{"formula": "CuAuGa2O4 (copper gold gallium oxide)", "sg": "P-6m2, No. 187", "case": "temp. 300 K", "xc": "r²SCAN", "median free path ℓ of the phonons that carry heat [nm]": 86, "median heat-carrier speed [km s⁻¹]": 2.8, "median heat-carrier lifetime [ps]": 29}
{"formula": "HfNb3O6 (hafnium niobium oxide)", "sg": "R-3, No. 148", "case": "temp. 300 K", "xc": "r²SCAN", "median free path ℓ of the phonons that carry heat [nm]": 140, "median heat-carrier speed [km s⁻¹]": 3.3, "median heat-carrier lifetime [ps]": 39}
{"formula": "SbAsP2", "sg": "Cm, No. 8", "case": "temp. 600 K", "xc": "r²SCAN+rVV10", "median free path ℓ of the phonons that carry heat [nm]": 28, "median heat-carrier speed [km s⁻¹]": 2.2, "median heat-carrier lifetime [ps]": 11}
{"formula": "Rb2MnU3O11", "sg": "R-3c", "case": "at 600 K", "xc": "r²SCAN+U", "median free path ℓ of the phonons that carry heat [nm]": 8.3, "median heat-carrier speed [km s⁻¹]": 2.4, "median heat-carrier lifetime [ps]": 3.5}
{"formula": "GeTeSe", "sg": "P21/m, No. 11", "case": "temp. 300 K", "xc": "r²SCAN+rVV10", "median free path ℓ of the phonons that carry heat [nm]": 14, "median heat-carrier speed [km s⁻¹]": 1.5, "median heat-carrier lifetime [ps]": 8.2}
{"formula": "NiCr5S8 (nickel chromium sulfide)", "sg": "P2/m, No. 10", "case": "temp. 300 K", "xc": "r²SCAN", "median free path ℓ of the phonons that carry heat [nm]": 25, "median heat-carrier speed [km s⁻¹]": 3.3, "median heat-carrier lifetime [ps]": 7.0}
{"formula": "Tl2MnSnTe4 (thallium manganese tin telluride)", "sg": "I-42m, No. 121", "case": "temp. 300 K", "xc": "r²SCAN+rVV10", "median free path ℓ of the phonons that carry heat [nm]": 3.8, "median heat-carrier speed [km s⁻¹]": 1.2, "median heat-carrier lifetime [ps]": 3.5}
{"formula": "In6IrO12 (indium iridium oxide)", "sg": "R-3, No. 148", "case": "temp. 600 K", "xc": "r²SCAN", "median free path ℓ of the phonons that carry heat [nm]": 21, "median heat-carrier speed [km s⁻¹]": 2.9, "median heat-carrier lifetime [ps]": 4.9}